First-principles data

SbOBr2I (space group C2/m, no. 12) by rev-vdW-DF2 => mean Sb-site bond distance (CN = 2) 1.981 Å